DFT results

compound, space group, system, functional, remark, result, measured
CsH2ICl8, P-1, -, r2SCAN+rVV10, -, distance between the nearest hydrogen and chlorine atoms 1.30 Å; distance between the nearest iodine and chlorine atoms 2.48 Å; distance between the nearest cesium and chlorine atoms 3.59 Å, -
Ni7Al, No. 139, "+1.5% biaxial strain in the (100) plane, other dimensions held", r2SCAN, without LO-TO splitting, highest phonon wavenumber at q = 0 (without LO–TO splitting) 325 cm⁻¹, -
Sr2Au2Sn3, No. 63, -, r2SCAN, -, Bader partial charge averaged over Sr sites 1.39 e; Bader partial charge averaged over Au sites -0.84 e; Bader partial charge averaged over Sn sites -0.37 e, -
In2TeSeH2, No. 187, -, r2SCAN, -, theoretical density 6.649 g/cm3; mean distance to the closest neighbouring atom 2.442 Å; lattice constant a 3.656 Å; lattice constant c 9.456 Å; average nearest-neighbor distance at the 3-coordinate In site 2.134 Å, -
La2RhPt3Ga4, No. 115, -, r2SCAN, -, stiffness matrix element C11 168 GPa; stiffness matrix element C12 109 GPa; stiffness matrix element C13 113 GPa; stiffness matrix element C33 164 GPa; stiffness matrix element C44 44.1 GPa; stiffness matrix element C66 28.1 GPa, -
PbMn2Br6, No. 12, -, HSE06, -, calculated minimum vertical gap between the valence and conduction bands 4.13 eV; calculated fundamental gap including spin–orbit effects 3.32 eV, -
Cu3In3SiSe8(102) surface, No. 81, Se termination above Cu and CuSiSe, r2SCAN+rVV10, -, WF 5.05 eV, -
CaAgBi2, No. 123, -, r2SCAN+rVV10, -, formation energy -0.38 eV per atom, -
Na2InAlSe2S2, C2, -, GW (G₀W₀@r2SCAN), -, calculated band gap Eg 3.99 eV, -
NaNiB3O7, Cmme, "(111) surface, no spin", r2SCAN+U, may be polar, E_surf 1.30 J/m^2, -
TaRh9Sn2, No. 123, -, r2SCAN, -, Fermi-level density of states 0.66 per eV per atom, -
GaBr3, P21/c, -, r2SCAN, -, formation energy -0.94 eV per atom, GaBr3 (phase not stated): formation enthalpy = -92.4 kcal/mol (298 K)
CuPd5Te8, No. 216, -, r2SCAN+rVV10, -, "ħω_p (intraband, unscreened) 3.25 eV; lowest bulk plasmon energy 16.80 eV; −ε1/ε2 at 633 nm 0.18; solar energy absorption of an opaque layer 38 %; visible transmittance T_vis at a film thickness of 10 nm 24 %; average interband ε₂ between 800 and 2500 nm 40", -
Sr3Al2Ge2, No. 71, -, r2SCAN with spin–orbit coupling, "The undoped crystal's own electrons and holes change the coefficient by 10 μV/K or more up to 10²¹ per cm³ at 300 K, up to 10²¹ at 600 K and up to 10²¹ at 900 K, and the second set's often at heavier doping and lower temperature too. Those values, of which some even have their sign reversed, hang on the overlap, and on giving electrons and holes the same relaxation time. r2SCAN can close a real gap. HSE06 gives these bands no gap", intrinsic Seebeck coefficient along the c axis at 600 K -22 μV/K; intrinsic Seebeck coefficient along the c axis at 900 K -39 μV/K, -
Ga3B4Sb7, R3m, -, PBEsol, -, density of electronic states g(E) within roughly 0.4 eV on either side of the Fermi level 0.129 states/eV per atom; GH 43.25 GPa; E_Hill 108.1 GPa; elastic constant C11 127.6 GPa; elastic constant C12 38.17 GPa; elastic constant C13 38.26 GPa, -
K2SrV4O12, P4/nbm, -, r2SCAN, -, ab-plane effective electron mass 9.0 m_e, -
ordered Ba0.8Ca0.2F2, No. 87, -, r2SCAN, -, energy above the convex hull 31 meV atom⁻¹; cohesive energy 5.43 eV per atom; theoretical density 4.68 g/cm3, -
Y2Hf2Sn2N, No. 139, -, r2SCAN, -, ε1 at 633 nm 4.6; imaginary relative permittivity (2nk) at 633 nm 16, -
FeSeS, Pmn21, -, r2SCAN, -, mean Fe on-site force constant 263 N/m; mean Se on-site force constant 221 N/m; mean S on-site force constant 201 N/m, -
YAuS2, P63/mmc, (10-11) surface, r2SCAN, -, E_surf 0.63 J/m^2, -
Hf2FeSb, No. 11, -, r2SCAN, -, absolute local spin moment on Fe including SOC 1.88 μB, -
YPuBr6, C2, -, r2SCAN+rVV10, -, energy above the convex hull 25 meV atom⁻¹; cohesive energy 4.13 eV per atom; theoretical density 4.75 g/cm3; ΔEf with SOC -1.992 eV per atom, -
KCuZrTe3, No. 11, -, r2SCAN+rVV10, -, energy above the convex hull 0.0 meV atom⁻¹; cohesive energy 4.04 eV per atom; theoretical density 5.39 g/cm3; ΔEf with SOC -0.937 eV per atom, -
HgBeS2, Pna21, S on Hg's site, r2SCAN with HSE06 band edges, -, (2-/-) defect level above the top of the valence band 1.73 eV; (2-/-) defect level below the bottom of the conduction band 0.85 eV, -
K3SiS3, No. 12, -, r2SCAN+rVV10, -, distance between the nearest silicon and sulfur atoms 2.14 Å; distance between the nearest potassium and sulfur atoms 3.13 Å, -
CaGeS2, Pmn21, -, r2SCAN, -, main component Vzz of the EFG tensor at Ca 1.18 ×10²¹ V/m²; η of the EFG at Ca 0.60; magnitude of the Ca quadrupole coupling constant 1.17 MHz; Ca NQR frequency ν_NQR (highest line) 0.240 MHz; main component Vzz of the EFG tensor at Ge 6.44 ×10²¹ V/m²; η of the EFG at Ge 0.36, -
MgCdHg2Se4, P3m1, "-3% biaxial strain in the (0001) plane, other dimensions held", HSE06, -, calculated lowest direct band-gap energy E_dir 0.622 eV, -
C10H14ClMnN5O5, No. 2, -, r2SCAN+rVV10 shifted to the HSE06 gap, -, calculated E_onset − Eg 0.01 eV; direct optical absorption onset E_onset at 10 μm⁻¹ 3.51 eV; optical absorption coefficient for vertical transitions at a wavelength of 589 nm 0.00 per μm; η_max of an ideal 0.5 μm thick solar cell (direct transitions only) 8.5 %, -
LaYAgZn, F-43m, -, PBEsol, without LO-TO splitting, highest phonon wavenumber at q = 0 (without LO–TO splitting) 128 cm⁻¹, -
Cs2CaI4, I4/mmm, "Se substituting for I (2-fold site), 1 in 20", PBEsol, -, net spin magnetisation per cell 1 μB; maximum spin magnetic moment on a single atom 0.631 μB, -
NpCo2Ge2, I4/mmm, -, r2SCAN, -, Fermi-level density of states 0.51 per eV per atom, -
ScCu2O4, No. 15, "Y_Sc, 1 in 4", HSE06, -, net spin magnetisation per cell 4 μB; maximum spin magnetic moment on a single atom 0.701 μB, -